Calculated properties

* a-Te₅₈Sb₄₂: r2SCAN+rVV10 (remark: a learned potential made the glass) vibrational entropy at 300 K 6.10 k_B per atom, zero-point energy (ZPE) 16.7 meV per atom
* Ba2Gd(BO3)2Cl (space group P21/m): r2SCAN meta-GGA heat capacity at constant volume (50 K) 64 J/(mol K), heat capacity at constant volume (100 K) 126 J/(mol K), heat capacity at constant volume (200 K) 185 J/(mol K), heat capacity at constant volume (298 K) 216 J/(mol K), heat capacity at constant volume (600 K) 264 J/(mol K), heat capacity at constant volume (1000 K) 284 J/(mol K)
* orthorhombic C₄H₂O₃ (space group P2₁2₁2₁): r2SCAN+rVV10 entropy of lattice vibrations at 50 K 21.6 J/(mol K), entropy of lattice vibrations at 100 K 50.4 J/(mol K), entropy of lattice vibrations at 200 K 93.6 J/(mol K), entropy of lattice vibrations at 298 K 128.7 J/(mol K), entropy of lattice vibrations at 600 K 218.7 J/(mol K), entropy of lattice vibrations at 1000 K 306.0 J/(mol K)
* rhombohedral SrSb₂Se₄ (space group R-3m): a learned potential, harmonic, at constant volume, without any electrons' part, on a structure that the potential relaxed and DFT didn't harmonic vibrational heat capacity at T = 298 K using a machine-learning force field (MLFF) 170.1 J/(mol K)
* tetragonal Nb₄MoSn₂Si (space group I4/mcm): r2SCAN meta-GGA energy above the convex hull 42 meV per atom, E_coh per atom 5.63 eV per atom, electronic density of states at the Fermi level N(EF) 0.65 per eV per atom, γ_band 12.24 mJ/(mol K²), density 8.58 g/cm³, formation energy with SOC -0.318 eV per atom
* anosovite-type tantalum(V) nitride (Ta3N5): r2SCAN meta-GGA entropy of lattice vibrations at 50 K 11.2 J/(mol K), entropy of lattice vibrations at 100 K 40.8 J/(mol K), entropy of lattice vibrations at 200 K 100.0 J/(mol K), entropy of lattice vibrations at 298 K 151.2 J/(mol K), entropy of lattice vibrations at 600 K 266.4 J/(mol K), entropy of lattice vibrations at 1000 K 361.6 J/(mol K)
* hexagonal cobalt carbodiimide (CoCN2) (space group P6₃/mmc): PBEsol+DMFT electronic specific heat coefficient 5.448 mJ/(mol K²)
* AgZn2InS4 (space group I-42m): r2SCAN meta-GGA entropy of lattice vibrations at 50 K 40.0 J/(mol K), entropy of lattice vibrations at 100 K 99.2 J/(mol K), entropy of lattice vibrations at 200 K 196.8 J/(mol K), entropy of lattice vibrations at 298 K 266.4 J/(mol K), entropy of lattice vibrations at 600 K 400.0 J/(mol K), entropy of lattice vibrations at 1000 K 500.0 J/(mol K)
* a-Se₇₆Sn₁₃Sb₆Ge₅: r2SCAN+rVV10 (remark: a learned potential made the glass) vibrational entropy at 300 K 5.22 k_B per atom, zero-point energy (ZPE) 24.5 meV per atom
* rhombohedral Fe₃Pt (space group R-3m): r2SCAN meta-GGA energy above the convex hull 60 meV per atom, E_coh per atom 5.07 eV per atom, electronic density of states at the Fermi level N(EF) 0.51 per eV per atom, γ_band 4.80 mJ/(mol K²), density 11.52 g/cm³, formation energy with SOC -0.145 eV per atom
* Li8LuO6 (space group R-3): r2SCAN meta-GGA energy above the convex hull 59 meV per atom, E_coh per atom 4.45 eV per atom, electronic density of states at the Fermi level N(EF) 0.44 per eV per atom, γ_band 15.8 mJ/(mol K²), density 3.97 g/cm³
* ScBO3 (space group R-3c): a learned potential, quasi-harmonic to first order, at constant pressure, without any electrons' part, on a structure that the potential relaxed and DFT didn't constant-pressure heat capacity at room temperature from a machine-learning potential 77.5 J/(mol K)